1. LaHfNi2 in P4/mmm: r2SCAN meta-GGA unit-cell volume (Z = 1) 74.48 Å³, volume per atom 18.62 Å³
2. SrCaPt3O8 in R3m: DFT (PBE) unit-cell volume (hexagonal axes) 550.5 Å³, number of atoms in the cell 39
3. Hf3ZrSi8 in Cm: DFT (PBEsol) volume of the conventional unit cell 383.4 Å³, number of atoms in the cell 24, volume per atom 15.98 Å³
4. orthorhombic tantalum niobium arsenide TaNbAs$_{2}$ in Imm2: DFT-LDA unit cell volume 135.5 Å³, number of formula units Z 2
5. orthorhombic copper selenide Cu$_{7}$Se$_{4}$ in Pnma: r2SCAN meta-GGA volume of the conventional unit cell 759.4 Å³, number of atoms in the cell 44
6. trigonal Ga$_{3}$N$_{2}$P in P3m1: DFT (PBE) unit cell volume (Z = 1) 89.40 Å³
7. wurtzite LiBr in P63mc: r2SCAN meta-GGA conventional cell volume (4 atoms) 100.2 Å³
8. tetragonal cesium platinum germanide CsPt$_{4}$Ge$_{4}$ in I4/m: DFT (PBE) cell volume V 381.8 Å³, number of atoms in the cell 18
9. cubic strontium nitride hydride in Fd-3m: HSE06 hybrid DFT unit cell volume (Z = 16) 1261 Å³, volume per atom 19.71 Å³
10. monoclinic magnesium titanium oxide Mg$_{3}$TiO$_{5}$ in C2: r2SCAN meta-GGA volume of the unit cell (Z = 16) 1488 Å³
11. Cs3Bi in Fm-3m: r2SCAN meta-GGA unit cell volume (Z = 4) 822.3 Å³
12. tetragonal zirconium ruthenium nickel silicide ZrRuNiSi$_{2}$ in I-4m2: DFT (PBEsol) unit cell volume (Z = 2) 142.9 Å³, volume per atom 14.29 Å³
13. L12 VRh$_{3}$: r2SCAN meta-GGA unit cell volume 53.74 Å³, number of formula units Z 1
14. Mg4Cd4Se3S5 in P-4m2: LAK unit cell volume (16 atoms) 413.0 Å³
15. WGaBiO6 in P31c: r2SCAN meta-GGA unit cell volume 233.3 Å³, number of formula units Z 2
16. tetragonal lithium bismuth chloride LiBiCl$_{4}$ in I4$_{1}$/a: r2SCAN meta-GGA cell volume (24 atoms) 570.5 Å³
17. tetragonal zirconium tin sulfide ZrSnS$_{4}$ in I-4: MACE-MPA-0 (machine-learned potential) (remark: doubtful: it relaxed to a cell whose proportions differ from the given one's by over 8%) volume of the conventional unit cell 422.6 Å³, number of formula units Z 2
18. RuNiPtIn in F-43m: r2SCAN meta-GGA (remark: doubtful) unit cell volume 241.3 Å³, number of atoms in the cell 16
19. cubic ruthenium germanide RuGe in Pm-3m: AM05 unit cell volume (Z = 1) 26.93 Å³
20. LuAuTe2 in P-421m: r2SCAN+rVV10 cell volume V 218.7 Å³, number of formula units Z 2
21. hexagonal cobalt nickel arsenide CoNiAs in P-62m: r2SCAN meta-GGA unit cell volume 106.7 Å³, number of atoms in the cell 9
22. trigonal Fe$_{2}$PdCu intermetallic in P3m1: DFT (PBEsol) conventional cell volume 49.55 Å³, number of formula units Z 1
23. hexagonal Ag$_{5}$In intermetallic in P-62m: SG4 unit-cell volume 104.0 Å³, number of formula units Z 1
24. TiPdSi in P21/m: r2SCAN meta-GGA volume of the conventional unit cell 265.1 Å³, number of formula units Z 6, volume per atom 14.73 Å³